Calculated properties

Ga2Al3As4P (R3m) was studied in DFT-r2SCAN, where its mean atomic volume equals 22.3 Å^3/atom.

A vacancy of O next to interstitial H in Si2N2O (Cmc21) was studied in DFT-HSE06 (remark: the host may rearrange around v_O–H_i(-3); at or just beyond a band edge in HSE06), where its E(−2/−3) - E_VBM equals 6.90 eV and its E_CBM - E(−2/−3) equals -0.29 eV.

A neutral Ge monovacancy in Bi2GeTe4 (R-3m) (under germanium-rich conditions) was studied in r2SCAN+rVV10, where its E_f equals 0.63 eV.

PtBiAs (P213) was studied in DFT-r2SCAN, where its EFG Vzz (Bi) equals 25.2 ×10²¹ V/m², its asymmetry parameter η of the Bi EFG tensor equals 0.00, its magnitude of the Bi quadrupole coupling constant equals 257 MHz, its position of the highest-frequency peak in the bismuth NQR spectrum equals 42.8 MHz, its EFG Vzz (As) equals 1.37 ×10²¹ V/m² and its asymmetry parameter η of the As EFG tensor equals 0.00.

Within DFT-r2SCAN, Au2CdSn (P21/m) is found to have a magnetization M of 0.00 μ_B/atom.

Li2Bi2O2SSe (P4mm) was studied in DFT-HSE06, where its theoretical direct band gap equals 2.323 eV.

the (001) Ca3Ag4I10 surface (C2/m) was studied in DFT-r2SCAN, where its VBM depth below vacuum equals 6.49 eV.

a Sr3Ti gate electrode on a-HfO2 was studied in r2SCAN with HSE06 band edges (remark: a learned potential made the glass; doubtful), where its φBp equals 4.561 eV.